Task: estimate the r²SCAN result for Na5Tb4Si4O16F in I-4.
Answer: most intense Raman peak 855 cm-1, % of total integrated Raman intensity in the dominant peak 25, Raman efficiency (strongest line) 29 ×10⁻⁹ per cm per sr, total Raman scattering efficiency 110 ×10⁻⁹ per cm per sr and orientationally averaged clamped-ion permittivity 2.97

Q: What does r²SCAN give for α-anhydrous magnesium sulfate?
A: The most intense Raman peak is 1001 cm-1, the % of total integrated Raman intensity in the dominant peak is 45, the Raman efficiency (strongest line) is 60 ×10⁻⁹ per cm per sr, the total Raman scattering efficiency is 130 ×10⁻⁹ per cm per sr and the orientationally averaged clamped-ion permittivity is 2.51.